First-principles data

formula & space group & theory & result \\
\hline
TiMo$_{3}$As$_{8}$ & Pm & r2SCAN & unit cell volume (12 atoms) 202.2 Å³ \\
LuTl$_{3}$ & Pm-3m & r2SCAN & unit cell volume 103.3 Å³; number of atoms in the cell 4; volume per atom 25.82 Å³ \\
VIrGe & F-43m & r2SCAN & unit cell volume 195.7 Å³; number of atoms in the cell 12 \\
Sn$_{2}$ZnO$_{3}$ & P2$_{1}$/m & r2SCAN+rVV10 & unit cell volume 207.1 Å³; number of formula units Z 2 \\
BiAsTe$_{2}$ & P3m1 & PBE+D3(BJ) & unit cell volume (12 atoms) 353.9 Å³; volume per atom 29.49 Å³ \\
AgCuHgGeS$_{4}$ & I-4 & LDA & unit cell volume 324.7 Å³; number of formula units Z 2 \\
GaAl$_{3}$P$_{2}$Sb$_{2}$ & Cm & HSE06 & unit cell volume 391.7 Å³; number of formula units Z 2; volume per atom 24.48 Å³ \\
MoCu$_{4}$Ni$_{3}$ & Pmm2 & PBEsol & unit cell volume 92.42 Å³; number of formula units Z 1 \\